| Crystal | Space group | Case | lab value | Functional | Remark | Result |
|---|---|---|---|---|---|---|
| CaCuAs | P-6m2 | - | - | r2SCAN | - | electronic density of states near the Fermi level (within about 0.2 eV) 0.235 states/eV per atom; average v$_{F}$ 4.010 10⁵ m/s; shear modulus (VRH average) 43.52 GPa; aggregate Young's modulus Y (VRH) 108.3 GPa; elastic constant C$_{11}$ 167.0 GPa; elastic constant C$_{12}$ 56.33 GPa |
| PtMo$_{2}$B$_{2}$ | Immm, no. 71 | with the lattice vectors of Mo$_{2}$CoB$_{2}$ | - | r2SCAN | - | resistivity ρ at 300 K 18.6 μΩ-cm |
| Nb3CuN | Cmcm | - | - | r2SCAN | - | EFG V$_{zz}$ (Cu) 4.12 ×10²¹ V/m²; asymmetry parameter η of the Cu EFG tensor 0.99; magnitude of the Cu quadrupole coupling constant 21.9 MHz; highest nuclear quadrupole resonance frequency of copper 12.6 MHz; EFG V$_{zz}$ (N) -1.08 ×10²¹ V/m²; asymmetry parameter η of the N EFG tensor 0.38 |
| AlI$_{3}$ | P2$_{1}$/c, no. 14 | - | density = 4 g/cm³ (298 K), cohesive energy = 2.46 eV per atom (heats of formation) | r2SCAN+rVV10 | - | density ρ 4.14 g/cc; decomposition energy (negative if stable) -203 meV atom⁻¹; cohesive energy 2.76 eV per atom |
| SrNaAs | P$\bar{6}$2m, no. 189 | - | - | r2SCAN+rVV10 | - | calculated E$_{g}$^dir 1.47 eV |
| Ni3C | R-3c | at 300 K | - | r2SCAN | - | cubic anharmonic force as a percentage of the harmonic force at classical thermal displacements 20; percentage of the inverse lifetime of heat-carrying phonons due to four-phonon collisions 15; percentage of κ$_{lat}$ carried by phonon coherences 5 |
| Ga$_{5}$OsU | P4/mmm, no. 123 | - | - | CHGNet 0.3.0 (machine-learned potential) | - | volume per atom 18.3 Å³ per atom |
| ZnTa | P4/mmm, no. 123 | - | - | r2SCAN | - | Ta 5d PDOS at E$_{F}$ (states/eV/Ta atom) 0.91; Zn 3d PDOS at E$_{F}$ (states/eV/Zn atom) 0.018 |
| Zr$_{5}$Si$_{2}$Bi | I4/mcm, no. 140 | - | - | r2SCAN | - | reflectance at 450 nm 43 %; reflectance at 550 nm 46 %; reflectance at 633 nm 46 %; reflectance at 650 nm 46 % |
| Mo3S2Se4 | Cm | sheet, 2 layers | - | HISS | doubtful | E$_{vac}$ − E$_{CBM}$ 3.86 eV |
| α-Ga$_{2}$O$_{3}$ | - | (0001) slab | - | r2SCAN | - | valence band maximum below the vacuum level 7.01 eV |
| ZnLiK$_{2}$F$_{6}$ | Fm$\bar{3}$m, no. 225 | - | - | r2SCAN | - | average net Bader charge per K atom 0.90 e; average net Bader charge per Li atom 0.92 e; average net Bader charge per Zn atom 1.69 e; average net Bader charge per F atom -0.73 e |
| amorphous Sb34Ge18Se25Te23 | - | - | - | r2SCAN+rVV10 | a learned potential made the glass | density ρ 5.531 g/cc; Young modulus 26.011 GPa; mean coordination number ⟨r⟩ 2.847; average nearest-neighbor bond length 2.717 Å; energy of formation -0.037 eV per atom |
| La4Ti3O12 | P-1 | - | - | r2SCAN | - | average net Bader charge per La atom 2.16 e; average net Bader charge per Ti atom 2.27 e; average net Bader charge per O atom -1.29 e |
| ZnCdP$_{4}$ | Pc, no. 7 | - | - | HSEsol, of the electrons alone, at long wavelengths | - | birefringence δ 0.143; n 2.894 |
| CoMn$_{2}$V$_{8}$ | C2/m, no. 12 | - | - | r2SCAN | - | ω$_{p}$ 3.81 eV; Fermi velocity v$_{F}$ (rms) 3.23 ×10⁵ m/s; ρλ 12.4 ×10⁻¹⁶ Ω m²; lowest Drude plasma frequency 3.52 eV; highest plasma frequency ω$_{p}$ in any direction 4.16 eV; best-axis ρλ 10.8 ×10⁻¹⁶ Ω m² |
| Pd$_{6}$MnMg$_{3}$ | P2$_{1}$/m, no. 11 | - | - | r2SCAN | - | average net Bader charge per Mg atom 1.59 e; average net Bader charge per Mn atom 0.84 e; average net Bader charge per Pd atom -0.94 e |
| Hf$_{2}$S | P6$_{3}$/mmc, no. 194 | shear strain of +1.5% between the [0001] and [11$\bar{2}$0] directions | - | r2SCAN | - | mean NN distance 2.612 Å; smallest first-neighbour distance of hafnium 2.612 Å; maximum first-shell bond length around hafnium 2.642 Å |
| Cu2Au3Zn4 | C2/m | - | - | r2SCAN | - | single-crystal elastic constant C46 2.7 GPa |
| HfCo2Al5 | I4/mmm | - | - | HSE06 | - | electronic density of states near the Fermi level (within about 0.4 eV) 0.233 states/eV per atom |
| CaB$_{5}$O$_{7}$F$_{3}$ | Cmc2$_{1}$, no. 36 | free holes | - | r2SCAN+SOC | - | Seebeck coefficient α for a doping density of 1e+18/cm³ at 300 K 676 uV/K; Seebeck coefficient α for a doping density of 1e+19/cm³ at 300 K 478 uV/K; Seebeck coefficient α for a doping density of 1e+20/cm³ at 300 K 285 uV/K; Seebeck coefficient α for a doping density of 1e+21/cm³ at 300 K 122 uV/K |
| t-CPPD (Ca$_{2}$P$_{2}$O$_{7}$·2H$_{2}$O) | - | n-type conduction | - | r2SCAN+SOC | - | maximum power factor divided by relaxation time at 300 K 3.0 ×10¹⁰ W/(m K² s); maximum power factor divided by relaxation time at 600 K 8.5 ×10¹⁰ W/(m K² s); maximum power factor divided by relaxation time at 900 K 15 ×10¹⁰ W/(m K² s) |
| 1L-α-In$_{2}$Se$_{3}$ (octahedral In down)/Ti (0001) interface | - | - | - | r2SCAN+rVV10 with HSE06 band edges | the sheet didn't stay whole; this method failed a lab check: a barrier's change between two contacts, against spectra | Schottky barrier Φ$_{n}$ 0.597 eV; Schottky barrier Φ$_{p}$ 0.941 eV |
| InPtTiLi | F$\bar{4}$3m, no. 216 | - | - | PBEsol | - | lowest zone-center optical phonon frequency (negative if imaginary) 161.4 cm^-1; ε$_{∞}$ (isotropic average) 21.45; mean phonon thermal conductivity κ$_{ph}$ at a temperature of 300 K 8.257 W/mK; isotopically pure lattice thermal conductivity κ$_{pure}$ at 300 K, averaged over x, y and z 8.330 W/mK; isotropically averaged refractive index n(λ → ∞) 4.631; Δn (n$_{e}$ − n$_{o}$) 0.000 |